First-principles data

## FeRhNi (I4mm)
SevenNet-l3i5 (machine-learned potential) results
remark: doubtful: it relaxed to a cell whose proportions differ from the given one's by over 8%
cell volume V (Z = 2): 73.08 Å³

## tetragonal SrCaTe4 (P4/nbm)
PET-MAD-S 1.6 (machine-learned potential) results
cell volume V: 398.2 Å³
number of formula units Z: 2
volume per atom: 33.18 Å³

## hexagonal InN
PET-MAD-S 1.6 (machine-learned potential) results
cell volume V: 62.18 Å³
number of atoms in the cell: 4

## monoclinic Zn8GaAl2 (C2/m)
r²SCAN results
cell volume V: 329.6 Å³
number of atoms in the cell: 22

## orthorhombic Cu2FeSiSe4 (Fmm2)
GGA-PBEsol results
remark: not the ground state
cell volume V: 654.2 Å³
number of formula units Z: 4

## Ir2In2B (C2/m)
HSE results
cell volume V (Z = 2): 157.9 Å³
volume per atom: 15.79 Å³

## orthorhombic Al3BP3Sb (Amm2)
r²SCAN results
cell volume V: 320.6 Å³
number of formula units Z: 2

## tetragonal ZrAsP (P4/nmm)
r²SCAN results
cell volume V (6 atoms): 107.3 Å³

## monoclinic Sr2CP2ClBr (Cm)
HSE results
cell volume V (Z = 2): 398.9 Å³
volume per atom: 28.49 Å³

## LaBi3Te6 (P21/m)
r²SCAN+rVV10 results
cell volume V: 715.2 Å³
number of formula units Z: 2

## hexagonal Lu2F3Cl3 (P-6m2)
GGA-PBEsol results
cell volume V (8 atoms): 125.6 Å³

## tetragonal Cs2NaYBr6 (I4/m)
r²SCAN results
cell volume V: 728.6 Å³
number of atoms in the cell: 20
volume per atom: 36.43 Å³

## rhombohedral Rb4MnPu3S8 (R-3m)
r²SCAN+rVV10 results
cell volume V (hexagonal axes, Z = 3): 1295 Å³
volume per atom: 26.98 Å³

## tetragonal RuRh4Ti5 (P4/mmm)
GGA-PBEsol results
cell volume V (10 atoms): 143.9 Å³

## triclinic NbWRuNi (P-1)
SevenNet-l3i5 (machine-learned potential) results
cell volume V (Z = 1): 58.84 Å³

## Mo3B4O15 (Pm)
r²SCAN results
cell volume V: 273.7 Å³
number of atoms in the cell: 22

## monoclinic KSnH (P21/m)
r²SCAN+rVV10 results
cell volume V (Z = 2): 161.3 Å³

## monoclinic MgCuInTe2S (Cm)
MACE-MPA-0 (machine-learned potential) results
cell volume V: 346.7 Å³
number of atoms in the cell: 12
volume per atom: 28.89 Å³

## orthorhombic Pb4SSeTe2 (Pmmm)
r²SCAN results
cell volume V: 253.7 Å³
number of formula units Z: 1

## CsNa2As (R3m)
MACE-MPA-0 (machine-learned potential) results
cell volume V (hexagonal axes, 12 atoms): 446.0 Å³
volume per atom: 37.16 Å³

## GaAl3N4 (P-4m2)
PBE+D4 results
cell volume V: 85.23 Å³
number of formula units Z: 1
volume per atom: 10.65 Å³

## Ca2Pt (Fm-3m)
SevenNet-l3i5 (machine-learned potential) results
cell volume V (12 atoms): 350.1 Å³

## hexagonal Sc3CoAl3Ge2 (P-62m)
HSE results
cell volume V: 150.7 Å³
number of atoms in the cell: 9

## monoclinic LuIn2BiTe4 (P2/m)
vdW-DF-cx results
cell volume V: 264.1 Å³
number of atoms in the cell: 8